Simulation summary

## Ru8Si3Ge9 in P1
DFT-HSE06 results
remark: doubtful: the cells may differ in a second way, such as a distortion that only some of them made, so their differences needn't come from the stated change
computed band gap Eg: 0.9 eV

## FeOsO4 in I4_1md, 600 K
r²SCAN+U results
lattice contribution to the thermal conductivity: 7.5 W/(m·K)
isotopically pure lattice thermal conductivity: 7.5 W/(m·K)
κL at 100 nm grain size: 5.2 W/(m·K)
lattice thermal diffusivity: 2.1 mm²/s
CV per unit volume: 3.58 MJ/(m³ K)
heat-capacity-weighted anharmonic phonon linewidth as a percentage of frequency: 3.2

## Hf8SbTe7Se32 in C2/m
DFT (LDA) results
heat of formation: -0.6 eV atom⁻¹

## cubic nickel diselenide
PBE0 results
computed band gap Eg: 2.4 eV